{"compound": "molybdic oxide (MoO3)", "space_group": "#9", "method": "PBEsol", "mean distance from Mo to its 3 nearest neighbours [Å]": 1.765}